DFT results

At the r2SCAN+rVV10 level, tetragonal Rb2Ca2BiP in P4mm shows an electron density-of-states effective mass of 0.24 mₑ, an electron effective density of states (Nc) at 300 K of 2.9e+18 cm⁻³, a CB1–CB2 separation of 0.82 eV, an effective hole mass of 1.9 mₑ, a valence-band density-of-states effective mass of 12 mₑ and a Nv at 300 K of 1e+21 cm⁻³.

At the r2SCAN+rVV10 level, triclinic C6H16Cl6N4O4Re in P-1 shows an electron density-of-states effective mass of 4.5 mₑ, an electron effective density of states (Nc) at 300 K of 2.4e+20 cm⁻³, an energy offset of the next same-spin conduction band of 0.00 eV, an energy separation to the opposite-spin conduction band minimum of 0.49 eV, an effective hole mass of 17 mₑ and a valence-band density-of-states effective mass of 8.2 mₑ.

According to r2SCAN+rVV10, orthorhombic Cs2AgCaBr5 in Cmc2_1 has an electron density-of-states effective mass of 0.41 mₑ, an electron effective density of states (Nc) at 300 K of 6.5e+18 cm⁻³, a CB1–CB2 separation of 0.58 eV, an effective hole mass of 2.6 mₑ, a valence-band density-of-states effective mass of 3.5 mₑ and a Nv at 300 K of 1.7e+20 cm⁻³.

According to r2SCAN+rVV10, monoclinic Tl2YNpSe4 in P2/m has an electron density-of-states effective mass of 1.8 mₑ, an electron effective density of states (Nc) at 300 K of 5.8e+19 cm⁻³, an energy offset of the next same-spin conduction band of 0.01 eV, an effective hole mass of 0.79 mₑ, a valence-band density-of-states effective mass of 3.6 mₑ and a Nv at 300 K of 1.7e+20 cm⁻³.

At the r2SCAN+rVV10 level, monoclinic C14H17NO2 in P2_1 shows an electron density-of-states effective mass of 4.6 mₑ, an electron effective density of states (Nc) at 300 K of 2.5e+20 cm⁻³, a CB1–CB2 separation of 0.04 eV, an effective hole mass of 5.8 mₑ, a valence-band density-of-states effective mass of 8.4 mₑ and a Nv at 300 K of 6.2e+20 cm⁻³.

According to r2SCAN+rVV10, cubic Gd2CdS4 in Fd-3m has an electron density-of-states effective mass of 0.27 mₑ, an electron effective density of states (Nc) at 300 K of 3.6e+18 cm⁻³, an energy offset of the next same-spin conduction band of 1.11 eV, an effective hole mass of 1.2 mₑ, a valence-band density-of-states effective mass of 2.6 mₑ and a Nv at 300 K of 1e+20 cm⁻³.

At the r2SCAN+rVV10 level, monoclinic RbIn5Br6 in C2/m shows an electron density-of-states effective mass of 0.50 mₑ, an electron effective density of states (Nc) at 300 K of 8.9e+18 cm⁻³, a CB1–CB2 separation of 0.61 eV, an effective hole mass of 0.52 mₑ, a valence-band density-of-states effective mass of 0.58 mₑ and a Nv at 300 K of 1.1e+19 cm⁻³.

According to r2SCAN meta-GGA, monoclinic NaCrP2S7 in C2 has an electron density-of-states effective mass of 9.7 mₑ, an electron effective density of states (Nc) at 300 K of 7.5e+20 cm⁻³, an energy offset of the next same-spin conduction band of 0.10 eV, an effective hole mass of 4.7 mₑ, a valence-band density-of-states effective mass of 3.8 mₑ and a Nv at 300 K of 1.8e+20 cm⁻³.

According to r2SCAN meta-GGA, orthorhombic SrAcCuO4 in Cmcm has an electron density-of-states effective mass of 2.0 mₑ, an electron effective density of states (Nc) at 300 K of 7.1e+19 cm⁻³, an energy offset of the next same-spin conduction band of 0.23 eV, an effective hole mass of 0.44 mₑ, a valence-band density-of-states effective mass of 1.5 mₑ and a Nv at 300 K of 4.7e+19 cm⁻³.

At the r2SCAN+rVV10 level, Ba4PbSe5 in I4 shows an electron density-of-states effective mass of 1.1 mₑ, an electron effective density of states (Nc) at 300 K of 3e+19 cm⁻³, a CB1–CB2 separation of 0.34 eV, an effective hole mass of 1.8 mₑ, a valence-band density-of-states effective mass of 8.4 mₑ and a Nv at 300 K of 6.1e+20 cm⁻³.

According to r2SCAN+U+rVV10, orthorhombic K2NaMnBr5 in Cmc2_1 has an electron density-of-states effective mass of 1.5 mₑ, an electron effective density of states (Nc) at 300 K of 4.8e+19 cm⁻³, an energy offset of the next same-spin conduction band of 0.07 eV, an effective hole mass of 14 mₑ, a valence-band density-of-states effective mass of 11 mₑ and a Nv at 300 K of 9.2e+20 cm⁻³.

At the r2SCAN+rVV10 level, monoclinic C11H11NO2 in P2_1/m shows an electron density-of-states effective mass of 4.3 mₑ, an electron effective density of states (Nc) at 300 K of 2.2e+20 cm⁻³, a CB1–CB2 separation of 0.28 eV, an effective hole mass of 4.3 mₑ, a valence-band density-of-states effective mass of 5.2 mₑ and a Nv at 300 K of 2.9e+20 cm⁻³.